Simulation summary

Compound; Symmetry; Functional; Result
InSb₃Te₆; P2₁/m; r2SCAN+rVV10; "κ_L along a at 300 K (BTE, r2SCAN) 0.32 W/m·K; κ_lat,b (300 K, BTE, r2SCAN) 1.00 W/m·K; c-axis lattice thermal conductivity at 300 K from the Boltzmann transport equation with r2SCAN 0.44 W/m·K; phonon mean free path at which the normalized cumulative κ_L reaches 0.5 (BTE with r2SCAN, T = 300 K) 9.7 nm; average LTC at 300 K excluding isotope scattering, from r2SCAN Boltzmann transport calculations 0.56 W/m·K; 4-phonon to total scattering rate ratio for heat-carrying modes (phonon BTE, r2SCAN, 300 K) 12.7 %"
intermetallic V₂ZnPd₅; I4/mmm; vdW-DF2; V/N 16.2 Å³ per atom